DFT results

* Pd2OCl2 (space group I41/amd): r2SCAN+rVV10 cell volume V (Z = 4) 392.0 Å³
* rhombohedral sodium hexafluoroscandate (Na3ScF6) (space group #148): r2SCAN+rVV10 unit cell volume (hexagonal axes) 823.8 Å³, number of atoms in the cell 60
* orthorhombic MnFePtCo (space group #47): rSCAN conventional cell volume (Z = 1) 52.71 Å³, volume per atom 13.18 Å³
* rhombohedral LaScS2 (space group #160): rSCAN cell volume (hexagonal axes) 259.4 Å³, number of formula units Z 3